Computed values

DFT-r2SCAN predicts that Ca3Ni4Ge2 (C2/m) has an elastic constant (C11) of 110 GPa, an elastic constant (C12) of 38.6 GPa, an elastic constant (C13) of 44.9 GPa, an elastic constant (C22) of 180 GPa, an elastic constant (C23) of 60.9 GPa and an elastic constant (C33) of 133 GPa.
DFT-r2SCAN predicts that Ba3LaIn4 (P4/mmm) has an elastic constant (C11) of 39.7 GPa, an elastic constant (C12) of 22.1 GPa, an elastic constant (C13) of 22.9 GPa, an elastic constant (C33) of 43.0 GPa, an elastic constant (C44) of 24.6 GPa and an elastic constant (C66) of 28.0 GPa.
DFT-r2SCAN gives Ca3Mg2Cu4 (C2/m) an elastic constant (C46) of -0.6 GPa.
r²SCAN+rVV10 gives AuGaSe2 (P42/m) an elastic constant (C11) of 20.8 GPa, an elastic constant (C12) of 9.3 GPa, an elastic constant (C13) of 9.1 GPa, an elastic constant (C33) of 61.3 GPa, an elastic constant (C44) of 5.8 GPa and an elastic constant (C66) of 8.8 GPa.